DFT results

r2SCAN+rVV10 gives monoclinic La₄SbAsSe₂ (space group P2/m, No. 10) a shear modulus of elasticity of 38.6 GPa, an E of 97.6 GPa, a Poisson's ratio (μ) of 0.26, a crystallographic density D_x of 6.27 g/cc, a bulk modulus B of 68.9 GPa and a universal anisotropy index A^U of 1.7.
LDA predicts that SrAlGeH (space group P3m1) (+2% biaxial strain in the (10-10) plane) has a lowest ω_opt(Γ) (< 0 if imaginary) of 118.6 cm^-1.
r2SCAN+rVV10 predicts that a Fm-3m NbN(100)/Fdd2 TiP₂S₆(110) junction (remark: this method failed a lab check: work of separation) has a separation work of 0.99 J m⁻².
r²SCAN predicts that the (10-1) surface plane of monoclinic Ca₂ScRuO₆ (space group P2₁/c, No. 14) (terminated by O over O and O) has a perpendicular relaxation of the outermost oxygen atoms away from the slab's central plane of -0.24 angstrom.
GGA-PBEsol predicts that trigonal Ni₃In₂ (space group P-3m1, No. 164) has an enthalpy of formation of -0.04 eV/atom.
GGA-PBEsol predicts that monoclinic ZnV₂O₆ (space group C2, No. 5) (remark: doubtful: the cell's symmetry or starting geometry may have kept it from a lower structure) has an a-axis lattice constant of 9.797 angstrom, a b-axis length of 3.614 angstrom, a cell parameter along the c axis of 6.724 angstrom, a crystallographic density D_x of 3.699 g/cc, an average distance from each atom to its closest neighbor of 1.734 angstrom and an angle between the a and c axes of the conventional cell of 96.82 degrees. In the lab, ZnV2O6 (C2) shows a density of 4.35 g/cm³.
HSE predicts that trigonal Mn₂Al₂Ge (space group P-3m1, No. 164) has a magnetic moment of 1.46 Bohr magnetons per atom.
r2SCAN+rVV10 gives tetragonal BaZrSeS₂ (space group P4/mmm, No. 123) an average Ba Bader charge of 1.57 e, an average Zr Bader charge of 2.16 e, an average Se Bader charge of -1.22 e and an average S Bader charge of -1.26 e.
r²SCAN predicts that monoclinic Sr₂PtGe (space group P2₁/m, No. 11) has a CIELAB lightness of 69, a CIE 1976 a* coordinate of 6, a b* coordinate in CIELAB colour space of 9 and a chroma (C*_ab) of 11.
r²SCAN gives monoclinic K₄RhO₄ (space group C2/m, No. 12) a calculated smallest direct band-gap energy E_g,dir of 1.28 eV.
PET-OMat-S (machine-learned potential) gives FePt2Pd (space group P4/mmm) (remark: not the ground state) a lowest ω_opt(Γ) (< 0 if imaginary) of 71.14 cm^-1.
HSE gives tetragonal YLuNi₂Sb₂ (space group P-4m2, No. 115) a calculated energy band gap of 0.41 eV.